{"compound": "Na₃SbO₃", "space_group": "I4̄3m, no. 217", "system": "substitutional Cr impurity at the Sb site", "method": "r²SCAN with HSE06 band edges", "E_ZPL (electron capture, initial charge +1) [eV]": 2.88, "lattice relaxation energy for electron capture by the +1 charge state [eV]": 0.95, "average phonon energy for electron capture in charge state +1 [meV]": 79, "Huang–Rhys factor S (lower bound, electron capture, q = +1)": 12.1, "configuration-coordinate crossing-point barrier for electron capture by the +1 charge state [eV]": 0.98, "PL peak position for radiative electron capture by the +1 charge state [eV]": 1.93}
{"compound": "arsenopyrite (iron arsenide sulfide)", "system": "As monovacancy", "method": "r²SCAN with HSE06 band edges", "remark": "further charges may be stable", "no-phonon line energy for hole trapping by the defect in charge state -1 [eV]": 0.73, "reorganization energy for hole capture by the q = -1 defect [eV]": 0.23, "PL band maximum ħω_max for radiative capture of a VBM hole in charge state -1 [eV]": 0.49}
{"compound": "Mg2Al2S5", "space_group": "P-3m1", "system": "Be on Al's site", "method": "r²SCAN+rVV10 with HSE06 band edges", "remark": "further charges may be stable", "E_ZPL (electron capture, initial charge 0) [eV]": 2.19, "lattice relaxation energy for electron capture by the 0 charge state [eV]": 0.63, "average phonon energy for electron capture in charge state 0 [meV]": 43, "Huang–Rhys factor S (lower bound, electron capture, q = 0)": 14.5, "configuration-coordinate crossing-point barrier for electron capture by the 0 charge state [eV]": 0.97, "PL peak position for radiative electron capture by the 0 charge state [eV]": 1.56}
{"compound": "AgBiSCl₂", "space_group": "Cmcm, no. 63", "system": "H interstitial", "method": "r²SCAN with HSE06 band edges", "no-phonon line energy for hole trapping by the defect in charge state 0 [eV]": 1.45, "reorganization energy for hole capture by the q = 0 defect [eV]": 0.85, "mean phonon energy of the q → q + 1 hole-capture transition with q = 0 [meV]": 14, "lower bound on the Huang–Rhys factor S for hole capture in charge state 0": 61.7, "classical barrier ΔEb for non-radiative hole capture in the 0 charge state [eV]": 0.10, "PL band maximum ħω_max for radiative capture of a VBM hole in charge state 0 [eV]": 0.59}
{"compound": "KBi₂CuS₄", "space_group": "Cmc2₁, no. 36", "system": "S monovacancy, site at 0 0.43 0.01, multiplicity 4, Wyckoff letter a", "method": "r²SCAN with HSE06 band edges", "remark": "further charges may be stable", "no-phonon line energy for hole trapping by the defect in charge state 0 [eV]": 1.02, "reorganization energy for hole capture by the q = 0 defect [eV]": 0.49, "mean phonon energy of the q → q + 1 hole-capture transition with q = 0 [meV]": 10, "lower bound on the Huang–Rhys factor S for hole capture in charge state 0": 47.1, "classical barrier ΔEb for non-radiative hole capture in the 0 charge state [eV]": 0.14, "PL band maximum ħω_max for radiative capture of a VBM hole in charge state 0 [eV]": 0.53}
{"compound": "cubic double perovskite Ba₂ScTaO₆", "system": "Ba monovacancy", "method": "r²SCAN with HSE06 band edges", "remark": "further charges may be stable", "E_ZPL (electron capture, initial charge -1) [eV]": 4.09, "lattice relaxation energy for electron capture by the -1 charge state [eV]": 1.06, "average phonon energy for electron capture in charge state -1 [meV]": 52, "Huang–Rhys factor S (lower bound, electron capture, q = -1)": 20.3, "configuration-coordinate crossing-point barrier for electron capture by the -1 charge state [eV]": 2.15, "PL peak position for radiative electron capture by the -1 charge state [eV]": 3.02}
{"compound": "β-gallium sesquioxide", "system": "substitutional Ta impurity at the Ga site, 4i position, fractional coordinates 0.34, 0, 0.19", "method": "r²SCAN with HSE06 band edges", "remark": "further charges may be stable", "no-phonon line energy for hole trapping by the defect in charge state +1 [eV]": 3.27, "reorganization energy for hole capture by the q = +1 defect [eV]": 0.96, "mean phonon energy of the q → q + 1 hole-capture transition with q = +1 [meV]": 75, "lower bound on the Huang–Rhys factor S for hole capture in charge state +1": 12.8, "classical barrier ΔEb for non-radiative hole capture in the +1 charge state [eV]": 1.39, "PL band maximum ħω_max for radiative capture of a VBM hole in charge state +1 [eV]": 2.31}
{"compound": "tetragonal plumbous oxide", "system": "substitutional C impurity at the O site", "method": "HSE06", "remark": "further charges may be stable", "E_ZPL (electron capture, initial charge +3) [eV]": 1.12, "lattice relaxation energy for electron capture by the +3 charge state [eV]": 0.44, "average phonon energy for electron capture in charge state +3 [meV]": 64, "configuration-coordinate crossing-point barrier for electron capture by the +3 charge state [eV]": 0.26, "PL peak position for radiative electron capture by the +3 charge state [eV]": 0.68, "PL FWHM (300 K, electron capture, initial charge +3) [eV]": 0.43}